First-principles data

| Formula | Space group | Case | Method | Remark | Result | measured |
|---|---|---|---|---|---|---|
| BBe₄ | P4/nmm, tetragonal | - | DFT-PBEsol | - | bulk elastic modulus 141 GPa | bulk modulus 132 GPa (ceramic, contains BeO and BeB2 impurities and some porosity) |
| GeSnTe₂ | Pm, monoclinic | - | r²SCAN+rVV10 | - | elastic shear modulus 23 GPa; Young's modulus 57 GPa | - |
| AuO₃Sb | C2/m, monoclinic | - | r²SCAN + spin-orbit coupling | The undoped crystal's own electrons and holes change the coefficient by 10 μV/K or more up to 10²⁰ per cm³ at 300 K, up to 10²⁰ at 600 K and up to 10²¹ at 900 K, and the second set's often at heavier doping and lower temperature too. Those values, of which some even have their sign reversed, hang on the overlap, and on giving electrons and holes the same relaxation time. r2SCAN can close a real gap. HSE06 gives these bands a gap of 0.44 eV | intrinsic carrier concentration ni at T = 300 K 3.7e+19 cm^-3; intrinsic carrier concentration ni at T = 600 K 8.7e+19 cm^-3; intrinsic carrier concentration ni at T = 900 K 1.4e+20 cm^-3 | - |
| Au₄PdSn | C2/m, monoclinic | - | DFT-HSE06 | - | formation energy per atom -0.16 eV atom⁻¹ | - |
| CaMg3O4 | Cmmm | electrons | r²SCAN + spin-orbit coupling | - | thermopower S with 1e+18 carriers/cm³ at 300 K -364 μV K⁻¹; thermopower S with 1e+19 carriers/cm³ at 300 K -178 μV K⁻¹; thermopower S with 1e+20 carriers/cm³ at 300 K -52 μV K⁻¹ | - |
| Au₃Bi₂Sb₂ | C2/m, monoclinic | - | r²SCAN+rVV10 | - | imaginary part of the interband dielectric function at 3 eV 12; imaginary part of the interband dielectric function at 5 eV 5.2 | - |
| ClMg₂O₄P | Pna2₁, orthorhombic | - | DFT-r2SCAN | - | nearest-neighbour P–O distance 1.53 Å; nearest-neighbour Mg–O distance 2.00 Å; nearest-neighbour Mg–Cl distance 2.43 Å | - |
| SSeZn₂ | Pmc2₁, orthorhombic | - | DFT-PBEsol | - | static dielectric constant 9.5 | - |